Calculated properties

We ran r2SCAN on SrSbSe2F (P4/nmm) and found that its plasmonic quality −ε1/ε2 at 1064 nm is 0.00, its reflectance at 1064 nm is 54 % and its contrast of the reflectance between polarisations at 1064 nm is 47 points.